Crystal, Symmetry, Theory, Curie–Weiss temperature excluding 4f moments [K]
ErCrTeO6, "P-31c, No. 163", r2SCAN+U, -32